At the r2SCAN+rVV10 level, amorphous Si91Mg9 oxynitride with 60% N (remark: a learned potential made the glass) shows a density of 2.83 g/cm³.
At the r2SCAN+U level, double perovskite CrSr2SbO6 (space group I4/m, #87) shows a density of 6.03 g/cm³.
According to r²SCAN, cubic ordered Mg0.75Zn0.25Te (space group P-43m, #215) has a density of 4.15 g/cm³, an energy above competing phases of 15 meV/atom and a cohesive energy of 2.88 eV/atom.
At the r²SCAN level, ScHfSi2 (space group Amm2) shows a density of 6.68 g/cm³, an energy above competing phases of 17 meV/atom, a cohesive energy of 5.80 eV/atom and a states at Fermi level of 0.37 per eV per atom.
According to GGA-PBEsol, tetragonal AuSrTeF (space group P4/nmm, #129) has a density of 8.314 g/cm³, a mean distance to the nearest neighbour of 2.686 Å, a lattice constant a of 4.296 Å and a mean distance from the Au site to its 8 nearest neighbours of 2.947 Å.
According to r2SCAN+rVV10, tetragonal CsInO2 (cesium indium oxide) (space group I-42d, #122) has a density of 5.66 g/cm³, an energy above competing phases of 14 meV/atom and a cohesive energy of 4.01 eV/atom.
At the r²SCAN level, orthorhombic MoWPd2Pt2 intermetallic (space group Pmm2, #25) shows a density of 16.26 g/cm³, a mean distance to the nearest neighbour of 2.727 Å, a lattice constant a of 2.766 Å, a lattice constant b of 3.948 Å, a lattice constant c of 16.51 Å and a mean distance from Pt to its 12 nearest neighbours of 2.770 Å.
At the r2SCAN+rVV10 level, amorphous Al20.6Hf9.5La8O61.9 (remark: a learned potential made the glass) shows a density of 5.77 g/cm³.